CsTiI3 (space group C2/c) | r2SCAN+U+rVV10 shifted to the HSE06 gap | refractive index at 589 nm (at 16° from a): 2.06 | refractive index at 589 nm (along b): 2.07 | refractive index at 589 nm (at 15° from c): 2.11
Nb2W3Ta4 (space group P-3m1) | HSE06 | calculated band gap: 0.00 eV
Ti3Re2AuHg (space group I4mm) | r²SCAN | calculated band gap: 0.00 eV
Ti5NbGa3 (space group P6_3/mcm) | r²SCAN | resistivity times mean free path along worst axis: 53.3 ×10⁻¹⁶ Ω m² | spin polarisation of current: 3 %
Ta3Rh4In (space group Pmma) | r²SCAN | mean Bader charge (Ta): 1.21 e | mean Bader charge (Rh): -1.00 e | mean Bader charge (In): 0.40 e
PtAu3 (space group R-3m) | LDA | density of states within about 0.2 eV of the Fermi level: 0.376 states/eV per atom | mean Fermi velocity: 8.971 10⁵ m/s
iron disilicide (FeSi2) (space group Cmce) | GLLB-SC | mean electron mass: 3.90 electron masses
Ni2Sc2Te5 (space group P-1) | r2SCAN+rVV10 | energy of formation: -0.77 eV per atom
Zr3TiO8 (space group P-43m), -1.2% biaxial strain in the (001) plane | HSE06+BSE | binding energy of the lowest direct exciton: 0.591 eV | energy of the lowest bright exciton: 4.692 eV | refractive index at 589 nm with excitons: 2.356
ordered InAs0.5Sb0.5 (space group Pmc2_1) | PET-OMat-S (machine-learned potential) | energy of formation: -0.16 eV per atom
Ba3CdZnSc2As2O5 (space group I-4m2) | r²SCAN | density: 5.89 g/cm³ | energy above competing phases: 9 meV/atom | cohesive energy: 5.14 eV/atom
interface of CdSe0.625S0.375 with Cd0.9375Hg0.0625S on a (001) InP substrate | HSE06 with spin–orbit coupling | electron barrier from the first layer into the second: 0.00997 eV | hole barrier from the first layer into the second: 0.401 eV | calculated first layer's gap: 1.55 eV | calculated second layer's gap: 1.96 eV
hexagonal SrAgP(10-10)/tetragonal SnO(001) junction | r2SCAN+rVV10 | work of separation: 0.466 J/m² | shortest distance across: 2.61 Å | interface dipole: -0.386 eV
Bi2O2(TeO3) (space group Aem2), V_O, Wyckoff site 4a, x = 0, y = 0, z = 0.27 | r2SCAN+rVV10 with HSE06 band edges (remark: further charges may be stable) | transition level above valence band (+2/0): 2.47 eV | transition level below conduction band (+2/0): 0.67 eV
BaCoS2 (space group P-1) | r²SCAN | bulk modulus: 54 GPa
LaMg2MnN4 (space group Pmn2_1) | r²SCAN | elastic constant (C11): 183 GPa | elastic constant (C12): 111 GPa | elastic constant (C13): 108 GPa | elastic constant (C22): 147 GPa | elastic constant (C23): 72.5 GPa | elastic constant (C33): 222 GPa
UCo6Ge6 (space group P6/mmm) | r²SCAN | mean Bader basin volume (U): 18.2 Å³ | mean Bader basin volume (Co): 11.4 Å³ | mean Bader basin volume (Ge): 14.5 Å³
alpha-ZnP2 (space group P43212) | r²SCAN | percent change of axes for 1 percent of volume (a): 0.34 | percent change of axes for 1 percent of volume (c): 0.33
HfAg2 (space group P4/nmm), at 7.5 GPa | PBEsol | lowest optical phonon at the zone centre (negative if imaginary): 74.10 cm⁻¹
Y2Fe14B (space group P4_2/mnm) | PBE | spin moment of Y: 0.23 μB | spin moment of Fe: 2.73 μB | spin moment of B: 0.16 μB [experiment: ordered moment 2.8 μB (for Fe, 4.2 K, 8j1 site, neutron diffraction)]
La2Ni3 contact to O-terminated diamond(001) | r2SCAN with HSE06 band edges (remark: this method failed its lab check) | electron barrier: 3.88 eV | hole barrier: 1.42 eV
CeYbSe3 (space group Cmcm) | r2SCAN+rVV10 | mean Bader basin volume (Ce): 20.4 Å³ | mean Bader basin volume (Yb): 15.3 Å³ | mean Bader basin volume (Se): 31.7 Å³
Ti2V2Mo3 (space group R-3m) | r²SCAN | energy of formation: -0.08 eV per atom
Lu2Fe9Ga (space group P-6m2), (20-23) surface | r²SCAN | surface energy: 2.01 J/m²
LaSc2In2 (space group P4/mbm) | r²SCAN | mean Bader basin volume (La): 27.0 Å³ | mean Bader basin volume (Sc): 14.3 Å³ | mean Bader basin volume (In): 35.6 Å³
C12H13N3O (space group P-1) | r2SCAN+rVV10 | elastic constant (C45): -0.1 GPa | elastic constant (C46): -2.0 GPa | elastic constant (C56): -1.0 GPa
CaInAlS4 (space group Cmcm), 600 K | r²SCAN | lattice thermal conductivity (a): 2.1 W/(m K) | lattice thermal conductivity (b): 1.5 W/(m K) | lattice thermal conductivity (c): 3.0 W/(m K)
Tl2SiS3 (space group P-1), F_S, 2i site at (0.3, 0.75, 0.6), under the growth conditions most favorable for the defect | r2SCAN+rVV10 with HSE06 band edges | formation energy with Fermi level at valence band top (charge +1): -0.92 eV | formation energy with Fermi level at valence band top (charge -1): 3.38 eV
La3AgAl3 (space group C2/m) | r²SCAN | permittivity at 633 nm (ε1): -3.5 | permittivity at 633 nm (ε2): 23
Ba2Au4Sn3Ge (space group P-4m2) | r²SCAN | quadrupole coupling size (Ge): 38.9 MHz | highest NQR line (Ge): 6.48 MHz
Sr4Fe3MoO12 (space group Im-3m) | r2SCAN+U | mean electron mass: 0.53 electron masses
LaMgSb2 (space group Pbcm) | r²SCAN | root-mean-square Fermi velocity: 7.82 10⁵ m/s | plasma frequency along a: 0.82 eV | plasma frequency along b: 1.29 eV | plasma frequency along c: 5.01 eV | ratio of the highest to the middle plasma frequency in r2SCAN: 3.9